Computed values

monoclinic Sr2Ta2O7 [C2/m, No. 12] by HSE06 -> cell volume V 393.8 Å³, number of atoms in the cell 22
TlSnBi [P3m1] by LDA -> cell volume V 85.82 Å³, number of formula units Z 1
WMoSe4 [P-6m2] by r2SCAN+rVV10 -> cell volume V (6 atoms) 124.0 Å³
CdCaTe2 [P4/mmm] by PBEsol+D3(BJ) -> cell volume V 111.7 Å³, number of formula units Z 1, volume per atom 27.92 Å³
monoclinic BaGaNbO5 [C2/c, No. 15] by r²SCAN -> cell volume V (Z = 4) 463.2 Å³
orthorhombic CdBe2STe2 [C222, No. 21] by HSE06 -> cell volume V (12 atoms) 253.4 Å³, volume per atom 21.12 Å³
cubic Mo2AuSe4 [Fd-3m, No. 227] by HSE06 (remark: not the ground state) -> cell volume V (Z = 8) 1291 Å³
cubic AuSbAs [P213, No. 198] by r2SCAN+rVV10 -> cell volume V (12 atoms) 269.8 Å³, volume per atom 22.48 Å³